Calculated properties

1. CuO₃Rh (space group C2/m, monoclinic), in the unit cell of CoCuO₃: PBEsol+DMFT max. long-lived d moment (PM state) 0.482 Bohr magnetons, instantaneous d-shell moment (maximum over sites) 1.289 Bohr magnetons, mass enhancement factor 1.970
2. MoP (space group Pnma, orthorhombic): PBEsol+DMFT max. long-lived d moment (PM state) 0.113 Bohr magnetons, instantaneous d-shell moment (maximum over sites) 1.737 Bohr magnetons, mass enhancement factor 1.121
3. spinel GeNi₂O₄, selenium substitutional on nickel, on 1 of 8 sublattice sites: PBEsol+DMFT max. long-lived d moment (PM state) 1.889 Bohr magnetons, instantaneous d-shell moment (maximum over sites) 1.920 Bohr magnetons
4. Fe₃Mg₂P (space group R3̄m, rhombohedral), ruthenium substitutional on iron, on 1 of 12 sublattice sites: PBEsol+DMFT (remark: not the ground state) max. long-lived d moment (PM state) 1.521 Bohr magnetons, instantaneous d-shell moment (maximum over sites) 2.161 Bohr magnetons
5. BaNbS₃ (space group Pm3̄m, cubic), +0.5% (001) biaxial strain: PBEsol+DMFT max. long-lived d moment (PM state) 0.198 Bohr magnetons, instantaneous d-shell moment (maximum over sites) 1.696 Bohr magnetons, mass enhancement factor 1.152
6. Hg₂O₈Pd₂Pt (space group C2/m, monoclinic): PBEsol+DMFT max. long-lived d moment (PM state) 0.000 Bohr magnetons, instantaneous d-shell moment (maximum over sites) 1.116 Bohr magnetons
7. CuFe₂Ru₉ (space group P4/mmm, tetragonal): PBEsol+DMFT max. long-lived d moment (PM state) 0.649 Bohr magnetons, instantaneous d-shell moment (maximum over sites) 1.993 Bohr magnetons, mass enhancement factor 1.403
8. LaNiAl (space group C2/m): PBEsol+DMFT max. long-lived d moment (PM state) 0.034 Bohr magnetons, instantaneous d-shell moment (maximum over sites) 0.990 Bohr magnetons, mass enhancement factor 1.091
9. AlCu₅Ni₆ (space group Immm, orthorhombic): PBEsol+DMFT max. long-lived d moment (PM state) 0.179 Bohr magnetons, instantaneous d-shell moment (maximum over sites) 0.982 Bohr magnetons, mass enhancement factor 1.621
10. InNi₂Y (space group P6₃/mmc, hexagonal): PBEsol+DMFT max. long-lived d moment (PM state) 0.050 Bohr magnetons, instantaneous d-shell moment (maximum over sites) 0.983 Bohr magnetons, mass enhancement factor 1.208
11. CCr (space group Fm3̄m, cubic): PBEsol+DMFT max. long-lived d moment (PM state) 0.707 Bohr magnetons, instantaneous d-shell moment (maximum over sites) 2.025 Bohr magnetons, mass enhancement factor 1.743
12. ClCrS (space group P3m1, trigonal), at a pressure of 4 GPa: PBEsol+DMFT max. long-lived d moment (PM state) 3.073 Bohr magnetons, instantaneous d-shell moment (maximum over sites) 3.289 Bohr magnetons
13. CoPd2 (space group Immm), +0.75% biaxial strain in the (001) plane: PBEsol+DMFT max. long-lived d moment (PM state) 1.875 Bohr magnetons, instantaneous d-shell moment (maximum over sites) 1.990 Bohr magnetons
14. B₆Fe₃Ni₂₀ (space group Fm3̄m, cubic): PBEsol+DMFT max. long-lived d moment (PM state) 2.795 Bohr magnetons, instantaneous d-shell moment (maximum over sites) 2.949 Bohr magnetons
15. AuCrZr₂ (space group P4/mmm, tetragonal): PBEsol+DMFT max. long-lived d moment (PM state) 0.502 Bohr magnetons, instantaneous d-shell moment (maximum over sites) 1.970 Bohr magnetons, mass enhancement factor 1.217
16. Ba₂CuO₂Se (space group P4/mmm, tetragonal): PBEsol+DMFT max. long-lived d moment (PM state) 0.008 Bohr magnetons, instantaneous d-shell moment (maximum over sites) 0.311 Bohr magnetons, mass enhancement factor 1.001